First-principles data

## CaMnTi2N4 [Cmcm]
DFT (r2SCAN) results
cell volume: 351.4 Å³
number of formula units Z: 4

## Nb2Ru3 [I4/mmm]
MACE-MPA-0 (machine-learned potential) results
cell volume (10 atoms): 159.3 Å³

## VWMo2S8 [P-6m2]
PBE+D3(BJ) results
cell volume (12 atoms): 205.2 Å³

## hexagonal NaO [P63/mmc]
DFT-PBEsol results
cell volume: 99.21 Å³
number of atoms in the cell: 8

## MgAg2Zn3 [P6/mmm]
DFT-PBEsol results
cell volume: 100.5 Å³
number of formula units Z: 1

## sulvanite-type Cu3NbTe4
HSEsol results
cell volume: 207.4 Å³
number of formula units Z: 1
volume per atom: 25.93 Å³

## orthorhombic B2CoNi [Pmn21]
PET-OMat-S (machine-learned potential) results
cell volume: 63.08 Å³
number of formula units Z: 2

## trigonal GeO8SnTi2 [P3]
DFT (r2SCAN) results
cell volume: 272.9 Å³
number of formula units Z: 1

## PtAl [P4/mmm]
DFT-PBE results
cell volume (2 atoms): 29.50 Å³

## orthorhombic AlO4Pt [Cmmm]
PET-OMAD-S (machine-learned potential) results
cell volume: 118.7 Å³
number of atoms in the cell: 12
volume per atom: 9.894 Å³

## tetragonal LaLiO6Sn2 [I-42m]
SevenNet-0 (machine-learned potential) results
cell volume (20 atoms): 261.3 Å³

## cubic AlAsO6Sr2 [Fm-3m]
DFT (r2SCAN) results
cell volume (40 atoms): 429.3 Å³

## cotunnite-type O2Th
DFT (LDA) results
cell volume (Z = 4): 158.1 Å³

## rhombohedral C26Lu6Zr21 [R-3m]
DFT (r2SCAN) results
cell volume (hexagonal axes, 159 atoms): 2166 Å³

## tetragonal AlW4 [I4/m]
vdW-DF-cx results
cell volume: 154.7 Å³
number of atoms in the cell: 10

## Sr2FeMnO6 [Fm-3m]
DFT-PBEsol results
cell volume: 438.2 Å³
number of formula units Z: 4

## cubic CuPtScZn [F-43m]
DFT (r2SCAN) results
cell volume (16 atoms): 244.4 Å³

## orthorhombic Ge4SiZr4 [Pmmn]
DFT (r2SCAN) results
cell volume (Z = 2): 330.7 Å³

## tetragonal MoNTa [P4/nmm]
PET-OMat-S (machine-learned potential) results
cell volume: 75.17 Å³
number of atoms in the cell: 6
volume per atom: 12.53 Å³

## trigonal Cs2O3Te [P31m]
r2SCANh results
cell volume: 147.8 Å³
number of atoms in the cell: 6

## NdB3N4 [P-62c]
DFT (r2SCAN) results
cell volume (Z = 2): 143.7 Å³

## stannite CdCu2S4Sn
DFT (r2SCAN) results
cell volume (16 atoms): 339.4 Å³
volume per atom: 21.21 Å³

## Mn2Sc Laves phase
LAK results
cell volume: 225.6 Å³
number of formula units Z: 4
volume per atom: 18.80 Å³

## monoclinic Rb3NpO4(OH)2·H2O [P21/c]
DFT (r2SCAN) results
cell volume (Z = 4): 878.4 Å³

## rhombohedral As2CdCs2K2 [R-3m]
SevenNet-l3i5 (machine-learned potential) results
cell volume (hexagonal axes, 21 atoms): 948.4 Å³

## cubic Co24Fe5 [I-43m]
DFT (r2SCAN) results
cell volume: 639.2 Å³
number of formula units Z: 2

## CsPuH2Cl8 [P-1]
r2SCAN+rVV10 results
cell volume: 314.8 Å³
number of formula units Z: 1

## orthorhombic Br2TeTh [Cmc21]
r2SCAN+rVV10 results
cell volume: 520.2 Å³
number of atoms in the cell: 16
volume per atom: 32.51 Å³

## orthorhombic Mg2Se4Zr [Cmmm]
r2SCAN+rVV10 results
cell volume (14 atoms): 324.0 Å³

## orthorhombic Cd2HgSTe2 [Imm2]
DFT-PBEsol results
cell volume: 372.3 Å³
number of atoms in the cell: 12

## monoclinic SSeZr [C2/m]
PBE+D3(BJ) results
cell volume (12 atoms): 276.9 Å³

## orthorhombic Se4Sn3Sr [Cmmm]
r2SCAN+rVV10 results
cell volume: 447.8 Å³
number of atoms in the cell: 16
volume per atom: 27.99 Å³